First-principles data

* strontium thiogallate in Cccm, No. 66: r2SCAN+rVV10 unit-cell volume 654.9 Å³, number of atoms in the cell 28
* TlAgHg3S4 in C2, No. 5: r2SCAN+rVV10 volume of the unit cell 443.5 Å³, number of atoms in the cell 18
* YRhAg in Cmcm, No. 63: r2SCAN meta-GGA conventional cell volume 235.3 Å³, number of formula units Z 4
* Y5Ge2Sb2 in Cmce: r2SCAN+rVV10 volume of the conventional unit cell (Z = 4) 945.0 Å³
* Hf2PtS4Se2 in P3m1, No. 156: r2SCAN+D3(BJ) unit cell volume 199.3 Å³, number of formula units Z 1
* RuNi2Ga in Fm-3m, No. 225: DFT (PBE) conventional cell volume (16 atoms) 201.1 Å³, volume per atom 12.57 Å³
* Pt4Pd in C2/m, No. 12: EAM (force field) unit cell volume (10 atoms) 149.3 Å³
* PbCu2SiS4 in P3221, No. 154: r2SCAN meta-GGA volume of the unit cell 479.5 Å³, number of atoms in the cell 24
* potassium oxide in Fm-3m, No. 225: DFT-LDA unit cell volume (Z = 4) 238.3 Å³, volume per atom 19.86 Å³
* Ba3Mg7Ga4 in C2/m: r2SCAN meta-GGA unit cell volume (28 atoms) 755.7 Å³
* KNa3Au2Sb2 in Pm, No. 6: r2SCAN+rVV10 volume of the conventional unit cell 217.5 Å³, number of formula units Z 1
* AgBiCr2O8 in P-3m1, No. 164: r2SCAN meta-GGA cell volume V 190.9 Å³, number of atoms in the cell 12, volume per atom 15.91 Å³